DFT results

| Formula | Functional | Remark | Separation work [J/m2] | Work of adhesion W$_{ad}$ (at most 2γ_metal) [J/m2] | Contact angle (CA) [°] |
|---|---|---|---|---|---|
| Ag(111)/HfO$_{2}$(110) (polar orthorhombic hafnia type) interface | r2SCAN+rVV10 | this method failed a lab check: a work of adhesion's change between two substrates | 1.04 | 1.04 | 99.2 |